Computed values

- C15H13N3 (P21): r2SCAN+rVV10 shifted to the HSE06 gap E_onset (direct absorption, α = 1/μm) 4.62 eV, computed energy difference ΔE (absorption onset minus band gap) 0.09 eV, E_onset (direct absorption, α = 10/μm) 4.66 eV, linear absorption coefficient (direct transitions, 589 nm) 0.00 per μm, ideal PCE at 0.5 μm absorber thickness (direct transitions only) 0.0 %
- CsBiF4 (Cmcm): r2SCAN shifted to the HSE06 gap + spin-orbit coupling E_onset (direct absorption, α = 1/μm) 3.64 eV, computed energy difference ΔE (absorption onset minus band gap) 0.00 eV, E_onset (direct absorption, α = 10/μm) 4.88 eV, linear absorption coefficient (direct transitions, 589 nm) 0.00 per μm, ideal PCE at 0.5 μm absorber thickness (direct transitions only) 0.7 %
- CaSn(PO4)2 (P-3): r2SCAN shifted to the HSE06 gap E_onset (direct absorption, α = 1/μm) 6.09 eV, computed energy difference ΔE (absorption onset minus band gap) 0.33 eV, E_onset (direct absorption, α = 10/μm) 6.78 eV, linear absorption coefficient (direct transitions, 589 nm) 0.00 per μm, ideal PCE at 0.5 μm absorber thickness (direct transitions only) 0.0 %
- monoclinic BiZnO2I (P21/m): r2SCAN+rVV10 shifted to the HSE06 gap E_onset (direct absorption, α = 1/μm) 3.80 eV, computed energy difference ΔE (absorption onset minus band gap) 0.27 eV, E_onset (direct absorption, α = 10/μm) 4.19 eV, linear absorption coefficient (direct transitions, 589 nm) 0.00 per μm, ideal PCE at 0.5 μm absorber thickness (direct transitions only) 0.3 %
- InGaSnO5 (P2/m): r2SCAN shifted to the HSE06 gap E_onset (direct absorption, α = 1/μm) 3.76 eV, computed energy difference ΔE (absorption onset minus band gap) 0.51 eV, E_onset (direct absorption, α = 10/μm) 4.74 eV, linear absorption coefficient (direct transitions, 589 nm) 0.00 per μm, ideal PCE at 0.5 μm absorber thickness (direct transitions only) 1.0 %
- monoclinic Na2VCl5 (C2/m): r2SCAN+U+rVV10 shifted to the HSE06 gap E_onset (direct absorption, α = 1/μm) 3.01 eV, computed energy difference ΔE (absorption onset minus band gap) 0.03 eV, E_onset (direct absorption, α = 10/μm) 4.14 eV, linear absorption coefficient (direct transitions, 589 nm) 0.00 per μm, ideal PCE at 0.5 μm absorber thickness (direct transitions only) 1.5 %
- monoclinic LiGe2VO6 (P21/c): r2SCAN+U shifted to the HSE06 gap E_onset (direct absorption, α = 1/μm) 3.43 eV, computed energy difference ΔE (absorption onset minus band gap) 0.11 eV, E_onset (direct absorption, α = 10/μm) 5.44 eV, linear absorption coefficient (direct transitions, 589 nm) 0.00 per μm, ideal PCE at 0.5 μm absorber thickness (direct transitions only) 0.7 %
- monoclinic Pd(NO3)2 (P21/c): r2SCAN+rVV10 shifted to the HSE06 gap E_onset (direct absorption, α = 1/μm) 3.71 eV, computed energy difference ΔE (absorption onset minus band gap) 0.17 eV, E_onset (direct absorption, α = 10/μm) 3.81 eV, linear absorption coefficient (direct transitions, 589 nm) 0.00 per μm, ideal PCE at 0.5 μm absorber thickness (direct transitions only) 0.7 %